crystal  symmetry  functional  unit cell volume (Z = 1) [Å³]  volume per atom [Å³]
Y4Rh5In  No. 123  r2SCAN  192.1  19.21